DFT results

CoFe3Ni4 (space group P4/mmm)
functional: PET-OMat-S (machine-learned potential)
unit-cell volume: 88.74 Å³
number of atoms in the cell: 8

In5GaAs6 (space group Cm)
functional: AM05
cell volume (24 atoms): 666.2 Å³

cubic NaCu₃Co₄O₁₂ (space group Im-3)
functional: DFT (r2SCAN)
volume of the unit cell: 346.8 Å³
number of atoms in the cell: 40

monoclinic Mg₃Cd₄SeTe₆ (space group Cm)
functional: PET-MAD-S 1.6 (machine-learned potential)
unit cell volume: 938.8 Å³
number of atoms in the cell: 28

orthorhombic PtNiGeSi (space group Pmn2₁)
functional: DFT (PBE)
volume of the conventional unit cell: 117.4 Å³
number of formula units Z: 2

tetragonal SrCo₂P₄ (space group I4/mmm)
functional: DFT (r2SCAN)
unit cell volume: 229.8 Å³
number of atoms in the cell: 14

Pb2ZnS3 (space group I4/mmm)
functional: DFT (PBEsol)
unit cell volume (Z = 2): 278.5 Å³

tetragonal MnAl (space group P4/mmm)
functional: DFT (r2SCAN)
volume of the unit cell: 26.86 Å³
number of formula units Z: 1
volume per atom: 13.43 Å³

cubic W₃V (space group Fm-3m)
functional: hybrid DFT (HSE06)
cell volume V: 241.6 Å³
number of atoms in the cell: 16

monoclinic HfV₅ (space group P2/m)
functional: DFT (PBEsol)
volume of the unit cell (Z = 1): 86.07 Å³

orthorhombic NiAgCuIn (space group Pmmm)
functional: SevenNet-0 (machine-learned potential)
volume of the conventional unit cell (Z = 1): 61.08 Å³
volume per atom: 15.27 Å³

monoclinic Cs₂Sr₃Br₈ (space group C2/m)
functional: r2SCAN+rVV10
cell volume: 1153 Å³
number of formula units Z: 2

rhombohedral RuAl (space group R-3m)
functional: DFT (PBEsol)
volume of the unit cell (hexagonal axes, 6 atoms): 82.69 Å³
volume per atom: 13.78 Å³

K4Cu6O5 (space group P-62c)
functional: r2SCAN+U
volume of the unit cell (Z = 2): 509.7 Å³
volume per atom: 16.99 Å³

monoclinic TiMoS₂Se₂ (space group Pm)
functional: PBE+D3(BJ)
volume of the conventional unit cell: 111.9 Å³
number of atoms in the cell: 6

tetragonal InAl₂P₂N (space group I-4m2)
functional: DFT (PBEsol)
volume of the unit cell (Z = 2): 211.6 Å³